DFT results

Crystal  Space group  Method  Result
MoCoNiCu  I-4m2  DFT-PBE  volume of the unit cell 96.92 Å³; number of atoms in the cell 8; volume per atom 12.12 Å³
RuCo7  Pmmm  SevenNet-0 (machine-learned potential)  volume of the conventional unit cell (Z = 1) 89.15 Å³
TaTi3Mo2  No. 123  DFT-r2SCAN  cell volume V 99.78 Å³; number of formula units Z 1
FeSi-type PtAl  -  AM05  unit cell volume 114.9 Å³; number of formula units Z 4
NaCl  P42/mnm  DFT-PBEsol  unit-cell volume (Z = 4) 245.9 Å³; volume per atom 30.73 Å³
Zn4Al2Te5  I41/amd  r²SCAN+rVV10  cell volume V 1255 Å³; number of atoms in the cell 44
Sr2Zn2OSe2F2  No. 139  SevenNet-l3i5 (machine-learned potential)  conventional cell volume 326.8 Å³; number of formula units Z 2; volume per atom 18.16 Å³
SnGeSe3  No. 148  DFT (LDA)  unit cell volume (hexagonal axes, 30 atoms) 717.7 Å³
MgPd4Au4  I4/mmm  DFT-PBEsol  unit-cell volume 282.7 Å³; number of atoms in the cell 18
In3Ga2Al2P7  R3m  DFT-r2SCAN  volume of the unit cell (hexagonal axes, 42 atoms) 949.8 Å³
Zn2ScGa3O8  No. 166  DFT-PBEsol  volume of the conventional unit cell (hexagonal axes, Z = 3) 449.9 Å³
Ag  -  DFT-PBEsol  volume of the conventional unit cell 66.64 Å³; number of atoms in the cell 4